monoclinic Co1 Si1 (space group C2/m, no. 12)
functional: r²SCAN
cell volume V (Z = 4): 84.58 Å³
volume per atom: 10.57 Å³

tetragonal Co3 Cu1 Fe8 (space group P4/mmm, no. 123)
functional: r²SCAN
cell volume V: 137.9 Å³
number of formula units Z: 1

trigonal Hg1 Mg3 S1 Te3 (space group P3m1, no. 156)
functional: MACE-MPA-0 (machine-learned potential)
cell volume V (8 atoms): 257.6 Å³

RbScS2 (space group R3m)
functional: r²SCAN
cell volume V (hexagonal axes): 293.1 Å³
number of atoms in the cell: 12
volume per atom: 24.42 Å³